DFT results

Task: estimate the r2SCAN result for Y2Ti2O5Se2 in I4/mmm, No. 139.
Answer: strongest infrared line 858 cm-1, strongest infrared line's intensity 6178 km/mol, total infrared intensity 22154 km/mol and highest polar longitudinal frequency 1015 cm-1

Q: What does r2SCAN+rVV10 and r2SCAN give for K2NaInP2 in Ibam, No. 72?
A: The strongest infrared line is 214 cm-1, the strongest infrared line's intensity is 779 km/mol, the total infrared intensity is 1794 km/mol and the highest polar longitudinal frequency is 293 cm-1.

Task: estimate the r2SCAN result for Cu2InAlSe4 in I-4.
Answer: strongest infrared line 343 cm-1, strongest infrared line's intensity 606 km/mol, total infrared intensity 1501 km/mol and highest polar longitudinal frequency 358 cm-1

Q: What does r2SCAN give for ZnGeTeO6 in P312?
A: The strongest infrared line is 539 cm-1, the strongest infrared line's intensity is 1956 km/mol, the total infrared intensity is 5807 km/mol and the highest polar longitudinal frequency is 746 cm-1.